Computed values

According to DFT (PBEsol), KLiTaNbO6 [R3] has a unit cell volume (hexagonal axes, 30 atoms) of 376.6 Å³.
At the DFT (r2SCAN) level, pyrite-type OsSe2 shows a unit cell volume (Z = 4) of 213.4 Å³.